Simulation summary

Q: What does r2SCAN meta-GGA give for K3Pr(PO4)2 (space group P2_1/m, monoclinic)?
A: The percent change in lattice parameter a per 1% change in volume is 0.43, the per cent change in b-axis length for a unit-cell volume change of 1 per cent is 0.37 and the Δc/c0 in percent at a ΔV/V0 of 1% is 0.21.

Task: estimate the r2SCAN meta-GGA result for BaFe2P2 (space group I4/mmm, tetragonal) (remark: In frozen waves, with the same functional and other k-points, the mode nearest to the one at 169 cm⁻¹ lies at 196, so that frequency is doubtful).
Answer: percent change in lattice parameter a per 1% change in volume 0.31 and Δc/c0 in percent at a ΔV/V0 of 1% 0.39

Task: estimate the r2SCAN meta-GGA result for YNiGe3 (space group Cmmm).
Answer: percent change in lattice parameter a per 1% change in volume 0.36, per cent change in b-axis length for a unit-cell volume change of 1 per cent 0.23 and Δc/c0 in percent at a ΔV/V0 of 1% 0.42

Task: estimate the r2SCAN meta-GGA result for D022 VAl3 (space group I4/mmm, tetragonal).
Answer: percent change in lattice parameter a per 1% change in volume 0.33 and Δc/c0 in percent at a ΔV/V0 of 1% 0.34